When tetragonal intermetallic Mn2FeNi in P4mm is calculated with r2SCAN+SOC, the orbital moment μ_L of Ni for spins parallel to the c axis is 0.051 μB and the orbital magnetic moment of nickel with spins along the a axis is 0.045 μB.

We ran r2SCAN+SOC on cubic intermetallic VCoNiAl in F-43m and found that its orbital magnetic moment of vanadium with spins along the a axis is 0.002 μB, its orbital magnetic moment of cobalt with spins along the a axis is 0.031 μB and its orbital magnetic moment of nickel with spins along the a axis is 0.025 μB.

We ran r2SCAN+SOC on orthorhombic Cr2La2O9RaTi in Cmmm and found that its Cr orbital magnetic moment (spin quantization axis along b) is -0.023 μB and its orbital moment μ_L of Cr for spins parallel to the c axis is -0.023 μB.

We ran r2SCAN+SOC on tetragonal intermetallic Ti5Fe4Pt in P4/mmm and found that its orbital moment μ_L of Pt for spins parallel to the c axis is 0.013 μB and its orbital magnetic moment of platinum with spins along the a axis is 0.022 μB.

We ran r2SCAN+SOC on rhombohedral CrSnTe3 (chromium tin telluride) in R-3 and found that its orbital moment μ_L of Te for spins parallel to the c axis is 0.010 μB.

When orthorhombic HfCrP (hafnium chromium phosphide) in Pnma is calculated with r2SCAN+SOC, the orbital moment μ_L of Hf for spins parallel to the c axis is -0.009 μB and the orbital magnetic moment of hafnium with spins along the a axis is -0.005 μB.

We ran r2SCAN+SOC on tetragonal LaMnRuAs2 (lanthanum manganese ruthenium arsenide) in I-4m2 and found that its Ru orbital magnetic moment (spin quantization axis along b) is 0.001 μB and its As orbital magnetic moment (spin quantization axis along b) is 0.002 μB.

When Hf3VRh2 in P4/mmm is calculated with r2SCAN+SOC, the orbital moment μ_L of V for spins parallel to the c axis is -0.101 μB, the orbital moment μ_L of Rh for spins parallel to the c axis is 0.001 μB, the V orbital magnetic moment (spin quantization axis along b) is -0.098 μB and the Rh orbital magnetic moment (spin quantization axis along b) is 0.004 μB.

When hexagonal Sr3MnN3 (strontium manganese nitride) in P63/m is calculated with r2SCAN+SOC, the orbital moment μ_L of Mn for spins parallel to the c axis is -0.021 μB.

We ran r2SCAN+SOC on YTaFe in P4/nmm and found that its orbital moment μ_L of Y for spins parallel to the c axis is -0.001 μB, its orbital moment μ_L of Fe for spins parallel to the c axis is 0.044 μB and its orbital magnetic moment of iron with spins along the a axis is 0.031 μB.

We ran r2SCAN+SOC on CuMnCr4S8 in F-43m and found that its orbital magnetic moment of copper with spins along the a axis is 0.018 μB and its orbital magnetic moment of chromium with spins along the a axis is -0.019 μB.

We ran r2SCAN+SOC on cubic CuV2S4 (copper vanadium sulfide) in F-43m and found that its orbital magnetic moment of vanadium with spins along the a axis is -0.022 μB.

When HfFe4Ga in F-43m is calculated with r2SCAN+SOC, the orbital magnetic moment of hafnium with spins along the a axis is -0.041 μB and the orbital magnetic moment of iron with spins along the a axis is 0.049 μB.

When K2CrOF5 in Cmcm is calculated with r2SCAN+SOC, the orbital magnetic moment of chromium with spins along the a axis is -0.013 μB and the orbital moment μ_L of Cr for spins parallel to the c axis is -0.013 μB.

We ran r2SCAN+SOC on tetragonal SrMnFeP2 (strontium manganese iron phosphide) in I-4m2 and found that its orbital magnetic moment of iron with spins along the a axis is 0.079 μB.

We ran r2SCAN+SOC on CuInCrS4 in Imma and found that its orbital magnetic moment of copper with spins along the a axis is 0.032 μB and its orbital moment μ_L of Cu for spins parallel to the c axis is 0.026 μB.

When CoNi4Rh4 in I4/mmm is calculated with r2SCAN+SOC, the orbital moment μ_L of Co for spins parallel to the c axis is 0.073 μB, the orbital moment μ_L of Ni for spins parallel to the c axis is 0.055 μB, the orbital magnetic moment of cobalt with spins along the a axis is 0.070 μB and the orbital magnetic moment of nickel with spins along the a axis is 0.052 μB.

We ran r2SCAN+SOC on orthorhombic Cl2I2Tc in Immm and found that its Cl orbital magnetic moment (spin quantization axis along b) is 0.001 μB and its orbital magnetic moment of chlorine with spins along the a axis is 0.004 μB.

We ran r2SCAN+SOC on monoclinic KBaRhO3 (potassium barium rhodium oxide) in C2/m and found that its orbital contribution to the Rh magnetic moment with spins oriented along [0 1 0.01] is 0.152 μB.

We ran r2SCAN+SOC on monoclinic intermetallic Fe2Ni8Rh in C2/m and found that its Rh orbital magnetic moment (spin quantization axis along b) is 0.030 μB.

We ran r2SCAN+SOC on tetragonal intermetallic CrFeRu2 in P4/mmm and found that its orbital moment μ_L of Cr for spins parallel to the c axis is -0.006 μB and its orbital magnetic moment of chromium with spins along the a axis is -0.004 μB.

We ran r2SCAN+SOC on orthorhombic SrCr2B6 (strontium chromium boride) in Immm and found that its orbital moment μ_L of Cr for spins parallel to the c axis is -0.008 μB.

We ran r2SCAN+SOC on tetragonal intermetallic Ni2MnIn in I4/mmm and found that its orbital moment μ_L of Ni for spins parallel to the c axis is 0.042 μB and its orbital magnetic moment of nickel with spins along the a axis is 0.030 μB.

When TaVO4 in P2/c is calculated with r2SCAN+SOC, the V orbital magnetic moment (spin quantization axis along b) is -0.040 μB.